HfNiTe [Cmcm, orthorhombic] by r2SCAN+rVV10 -> real relative permittivity (n² − k²) at 633 nm 11, absorptive part ε_2 of the complex permittivity for 633 nm light 10
Ni₈ScY₃ [R3m, rhombohedral] by r2SCAN -> real relative permittivity (n² − k²) at 633 nm -11, absorptive part ε_2 of the complex permittivity for 633 nm light 27
Ru₂MnTi [P4/mmm, tetragonal] by r2SCAN -> real relative permittivity (n² − k²) at 633 nm 17, absorptive part ε_2 of the complex permittivity for 633 nm light 30
Ga₅CoSc₃ [P-62m, hexagonal] by r2SCAN -> real relative permittivity (n² − k²) at 633 nm 7.2, absorptive part ε_2 of the complex permittivity for 633 nm light 29
InPtGe [C2/m, monoclinic] by r2SCAN -> real relative permittivity (n² − k²) at 633 nm -1.7, absorptive part ε_2 of the complex permittivity for 633 nm light 24
Sc₂Si [P4/nmm, tetragonal] by r2SCAN -> real relative permittivity (n² − k²) at 633 nm 9.2, absorptive part ε_2 of the complex permittivity for 633 nm light 24
Cu₃Y₂La [P4/mmm, tetragonal] by r2SCAN -> real relative permittivity (n² − k²) at 633 nm -3.3, absorptive part ε_2 of the complex permittivity for 633 nm light 8.7
AuRuLa₂ [P2/m, monoclinic] by r2SCAN -> real relative permittivity (n² − k²) at 633 nm -1.1, absorptive part ε_2 of the complex permittivity for 633 nm light 27